Computed values

compound & symmetry & functional & volume of the conventional unit cell [Å³] & number of atoms in the cell & volume per atom [Å³] \\
\hline
trigonal AlInNSb & P3m1 & PET-OMAD-S (machine-learned potential) & 85.54 & 4 & 21.38 \\